K$_2$CdZnCl$_6$ in R$\bar{3}$, No. 148 / HSE06 / calculated electronic band gap 3.74 eV
LaNi$_4$Sn$_6$ in Fmm2, No. 42 / r²SCAN / EFG tensor eigenvalue V$_{zz}$ for La 8.56 ×10²¹ V/m² / electric field gradient asymmetry η at the lanthanum nucleus 0.22 / size of the La NMR quadrupolar coupling C$_Q$ 42.6 MHz / highest nuclear quadrupole resonance frequency of lanthanum 9.09 MHz